Simulation summary

Formula & Symmetry & Theory & Result \\
\hline
PdF2 & P21/c, monoclinic & r²SCAN+rVV10 & Vzz at the F nucleus -14.0 ×10²¹ V/m²; ηQ(F) 0.98 \\
C14H16CdI2N4O2 & C2/c, monoclinic & r²SCAN+rVV10 & Vzz at the Cd nucleus 4.44 ×10²¹ V/m²; ηQ(Cd) 0.57; Vzz at the O nucleus -15.7 ×10²¹ V/m²; ηQ(O) 0.07; abs(CQ) for O 9.71 MHz; maximum oxygen nuclear quadrupole resonance (NQR) frequency 2.91 MHz \\
TaRuRhIr & Pmmm, orthorhombic & DFT-r2SCAN & Vzz at the Rh nucleus -1.82 ×10²¹ V/m²; ηQ(Rh) 0.33 \\
Hf2NiCu3In2 & P3m1 & DFT-r2SCAN & Vzz at the Ni nucleus -0.09 ×10²¹ V/m²; ηQ(Ni) 0.00; abs(CQ) for Ni 0.345 MHz; maximum nickel nuclear quadrupole resonance (NQR) frequency 0.173 MHz \\
V2Pt9Al & P4/mmm, tetragonal & DFT-r2SCAN & Vzz at the V nucleus -2.79 ×10²¹ V/m²; ηQ(V) 0.00; abs(CQ) for V 3.51 MHz; maximum vanadium nuclear quadrupole resonance (NQR) frequency 0.751 MHz; Vzz at the Al nucleus 0.02 ×10²¹ V/m² \\
Pb2CuPuS5 & Cmc21, orthorhombic & DFT-r2SCAN & Vzz at the Cu nucleus 2.02 ×10²¹ V/m²; ηQ(Cu) 0.78; abs(CQ) for Cu 10.7 MHz; maximum copper nuclear quadrupole resonance (NQR) frequency 5.89 MHz \\
Cd2Pt3O8 & R-3m, rhombohedral & DFT-r2SCAN & Vzz at the Cd nucleus -5.05 ×10²¹ V/m²; ηQ(Cd) 0.00 \\
LaRhSb & I41md & r²SCAN+rVV10 & Vzz at the Sb nucleus 3.35 ×10²¹ V/m²; ηQ(Sb) 0.77; abs(CQ) for Sb 43.9 MHz; maximum antimony nuclear quadrupole resonance (NQR) frequency 12.1 MHz \\
CrRh3Ga2 & P-3m1 & DFT-r2SCAN & Vzz at the Cr nucleus 0.48 ×10²¹ V/m²; ηQ(Cr) 0.44; abs(CQ) for Cr 1.76 MHz; maximum chromium nuclear quadrupole resonance (NQR) frequency 0.906 MHz; Vzz at the Ga nucleus 0.61 ×10²¹ V/m²; ηQ(Ga) 0.64 \\
CrNiSi & Pnma, orthorhombic & DFT-r2SCAN & Vzz at the Cr nucleus -1.39 ×10²¹ V/m²; ηQ(Cr) 0.24; abs(CQ) for Cr 5.06 MHz; maximum chromium nuclear quadrupole resonance (NQR) frequency 2.55 MHz; Vzz at the Ni nucleus -2.10 ×10²¹ V/m²; ηQ(Ni) 0.68 \\
NaTaO3 & Cmcm, orthorhombic & DFT-r2SCAN & Vzz at the Ta nucleus 0.70 ×10²¹ V/m²; ηQ(Ta) 0.43; abs(CQ) for Ta 53.8 MHz; maximum tantalum nuclear quadrupole resonance (NQR) frequency 11.3 MHz \\
Zr3Pd2CuZn3 & P-62m, hexagonal & DFT-r2SCAN & Vzz at the Zn nucleus -2.30 ×10²¹ V/m²; ηQ(Zn) 0.37; abs(CQ) for Zn 6.79 MHz; maximum zinc nuclear quadrupole resonance (NQR) frequency 1.98 MHz \\
KAgNpBr6 & P-31c, trigonal & r²SCAN+U & Vzz at the Br nucleus -11.0 ×10²¹ V/m²; ηQ(Br) 0.71; abs(CQ) for Br 82.0 MHz; maximum bromine nuclear quadrupole resonance (NQR) frequency 44.3 MHz \\
La5Si2Sb2 & Cmce, orthorhombic & r²SCAN+rVV10 & Vzz at the Si nucleus 3.23 ×10²¹ V/m²; ηQ(Si) 0.08; Vzz at the Sb nucleus 4.60 ×10²¹ V/m²; ηQ(Sb) 0.33; abs(CQ) for Sb 60.4 MHz; maximum antimony nuclear quadrupole resonance (NQR) frequency 17.7 MHz \\
CuRhTe4 & P2/m, monoclinic & r²SCAN+rVV10 & Vzz at the Cu nucleus 1.28 ×10²¹ V/m²; ηQ(Cu) 0.63; abs(CQ) for Cu 6.81 MHz; maximum copper nuclear quadrupole resonance (NQR) frequency 3.62 MHz; Vzz at the Rh nucleus 3.16 ×10²¹ V/m²; ηQ(Rh) 0.43 \\
AgZn2Al & Pmmm, orthorhombic & DFT-r2SCAN & Vzz at the Al nucleus -1.48 ×10²¹ V/m²; ηQ(Al) 0.55; abs(CQ) for Al 5.26 MHz; maximum aluminum nuclear quadrupole resonance (NQR) frequency 1.50 MHz \\
Ba2LaGaSe5 & Cmc21, orthorhombic & r²SCAN+rVV10 & Vzz at the La nucleus 1.68 ×10²¹ V/m²; ηQ(La) 0.51; abs(CQ) for La 8.39 MHz; maximum lanthanum nuclear quadrupole resonance (NQR) frequency 1.75 MHz; Vzz at the Ga nucleus -5.30 ×10²¹ V/m²; ηQ(Ga) 0.10 \\
Sc4CSe3 & I4/mmm, tetragonal & DFT-r2SCAN & Vzz at the C nucleus -2.76 ×10²¹ V/m²; ηQ(C) 0.00 \\
anticotunnite Mg2Si & - & DFT-r2SCAN & Vzz at the Si nucleus 0.97 ×10²¹ V/m²; ηQ(Si) 0.30 \\
BiCmI6 & C2, monoclinic & r²SCAN+rVV10 & Vzz at the Bi nucleus -2.65 ×10²¹ V/m²; ηQ(Bi) 0.29; abs(CQ) for Bi 27.0 MHz; maximum bismuth nuclear quadrupole resonance (NQR) frequency 4.47 MHz \\
Mg2Rh5SnSi2 & P4/mbm, tetragonal & DFT-r2SCAN & Vzz at the Si nucleus -2.94 ×10²¹ V/m²; ηQ(Si) 0.33 \\
LiGa3I4 & I4/mmm, tetragonal & r²SCAN+rVV10 & Vzz at the Li nucleus -0.056 ×10²¹ V/m²; ηQ(Li) 0.00; abs(CQ) for Li 0.054 MHz; maximum lithium nuclear quadrupole resonance (NQR) frequency 0.027 MHz \\
KAlP & C2/m, monoclinic & DFT-r2SCAN & Vzz at the K nucleus -0.79 ×10²¹ V/m²; ηQ(K) 0.06; abs(CQ) for K 1.15 MHz; maximum potassium nuclear quadrupole resonance (NQR) frequency 0.574 MHz; Vzz at the Al nucleus -1.39 ×10²¹ V/m²; ηQ(Al) 0.58 \\
LaCeN2I & P21/m, monoclinic & r²SCAN+rVV10 & Vzz at the La nucleus 12.3 ×10²¹ V/m²; ηQ(La) 0.19; abs(CQ) for La 61.3 MHz; maximum lanthanum nuclear quadrupole resonance (NQR) frequency 13.1 MHz; Vzz at the Ce nucleus 21.4 ×10²¹ V/m²; ηQ(Ce) 0.10 \\
LiLa2VO6 & P-1, triclinic & DFT-r2SCAN & Vzz at the Li nucleus 0.151 ×10²¹ V/m²; ηQ(Li) 0.62; abs(CQ) for Li 0.146 MHz; maximum lithium nuclear quadrupole resonance (NQR) frequency 0.078 MHz; Vzz at the V nucleus 4.13 ×10²¹ V/m²; ηQ(V) 0.39 \\
AgGeF5 & C2/c, monoclinic & DFT-r2SCAN & Vzz at the Ag nucleus -1.24 ×10²¹ V/m²; ηQ(Ag) 0.56; Vzz at the Ge nucleus 13.2 ×10²¹ V/m²; ηQ(Ge) 0.07; abs(CQ) for Ge 62.8 MHz; maximum germanium nuclear quadrupole resonance (NQR) frequency 10.5 MHz \\
LaEu2Pt3Pb3 & Amm2, orthorhombic & DFT-r2SCAN & Vzz at the La nucleus -5.13 ×10²¹ V/m²; abs(CQ) for La 25.6 MHz; maximum lanthanum nuclear quadrupole resonance (NQR) frequency 5.47 MHz; Vzz at the Eu nucleus 3.13 ×10²¹ V/m² \\
CdIn2Te3Se & P1, triclinic & r²SCAN+rVV10 & Vzz at the Cd nucleus 0.90 ×10²¹ V/m²; ηQ(Cd) 0.88; Vzz at the Se nucleus -16.1 ×10²¹ V/m²; ηQ(Se) 0.59 \\
La2PH3 & P-3m1, trigonal & DFT-r2SCAN & Vzz at the La nucleus -0.23 ×10²¹ V/m²; ηQ(La) 0.00; abs(CQ) for La 1.12 MHz; maximum lanthanum nuclear quadrupole resonance (NQR) frequency 0.241 MHz; Vzz at the P nucleus -0.47 ×10²¹ V/m²; ηQ(P) 0.00 \\
Ba2LuInS5 & Cmc21, orthorhombic & r²SCAN+rVV10 & Vzz at the Lu nucleus 6.03 ×10²¹ V/m²; ηQ(Lu) 0.56; abs(CQ) for Lu 509 MHz; maximum lutetium nuclear quadrupole resonance (NQR) frequency 106 MHz; Vzz at the In nucleus 11.8 ×10²¹ V/m²; ηQ(In) 0.78 \\
ordered Hf0.5Ti0.5Mn & P4/mmm, tetragonal & DFT-r2SCAN & Vzz at the Hf nucleus -11.3 ×10²¹ V/m²; ηQ(Hf) 0.00; abs(CQ) for Hf 917 MHz; maximum hafnium nuclear quadrupole resonance (NQR) frequency 197 MHz; Vzz at the Ti nucleus 1.32 ×10²¹ V/m²; ηQ(Ti) 0.00 \\
LaYbO3 & Pnma & DFT-r2SCAN & Vzz at the La nucleus -15.3 ×10²¹ V/m²; ηQ(La) 0.57; abs(CQ) for La 76.1 MHz; maximum lanthanum nuclear quadrupole resonance (NQR) frequency 15.8 MHz \\